Computed values

Compound	Symmetry	Method	Result
O₈SnW₂	P2/c	r2SCAN	vibrational contribution to the entropy at 50 K 14 J/(mol K); vibrational contribution to the entropy at 100 K 50 J/(mol K); vibrational contribution to the entropy at 200 K 129 J/(mol K); vibrational contribution to the entropy at 298 K 198 J/(mol K); vibrational contribution to the entropy at 600 K 355 J/(mol K); vibrational contribution to the entropy at 1000 K 486 J/(mol K)
IrSc₃Zn₂	Cmmm	r2SCAN	E_hull 4 meV/atom; cohesive energy E_c 4.36 eV atom⁻¹; Fermi-level density of states 0.59 per eV per atom; band-structure Sommerfeld coefficient γ_band 8.34 mJ/(mol K²); density 7.14 g cm⁻³; energy of formation including the spin-orbit interaction -0.661 eV atom⁻¹
HfPd₃	Pm3̄m	r2SCAN	linear CTE α_avg (300 K) 9.663 10⁻⁶/K; Grüneisen coefficient at a temperature of 300 K 2.282; constant-pressure heat capacity (Cp) at 300 K 98.20 J/(mol K); S_298.15 145.84 J/(mol K)
Sn₃Y₂Zn₃	Pmmm	r2SCAN	E_hull 119 meV/atom; cohesive energy E_c 3.21 eV atom⁻¹; Fermi-level density of states 0.38 per eV per atom; band-structure Sommerfeld coefficient γ_band 7.20 mJ/(mol K²); density 6.95 g cm⁻³; energy of formation including the spin-orbit interaction -0.406 eV atom⁻¹
AuCaGe	Pnma	r2SCAN	E_hull 0.0 meV/atom; cohesive energy E_c 3.92 eV atom⁻¹; Fermi-level density of states 0.24 per eV per atom; band-structure Sommerfeld coefficient γ_band 1.74 mJ/(mol K²); density 8.16 g cm⁻³; energy of formation including the spin-orbit interaction -0.803 eV atom⁻¹
CdO₆PtSr₂	P2₁/c	r2SCAN	E_hull 56 meV/atom; cohesive energy E_c 4.46 eV atom⁻¹; Fermi-level density of states 0.47 per eV per atom; band-structure Sommerfeld coefficient γ_band 11.1 mJ/(mol K²); density 7.05 g cm⁻³; energy of formation including the spin-orbit interaction -1.747 eV atom⁻¹
TiSiAs	P4/nmm	r2SCAN	E_hull 50 meV/atom; cohesive energy E_c 4.73 eV atom⁻¹; Fermi-level density of states 0.35 per eV per atom; band-structure Sommerfeld coefficient γ_band 2.52 mJ/(mol K²); density 5.32 g cm⁻³
AuPd₄	Immm	r2SCAN	E_hull 13 meV/atom; cohesive energy E_c 4.00 eV atom⁻¹; Fermi-level density of states 1.26 per eV per atom; band-structure Sommerfeld coefficient γ_band 14.80 mJ/(mol K²); density 13.37 g cm⁻³; energy of formation including the spin-orbit interaction -0.038 eV atom⁻¹